Calculated properties

- monoclinic NiCrTe₄ (space group C2/m): r2SCAN total spin moment 0.00 μB/formula unit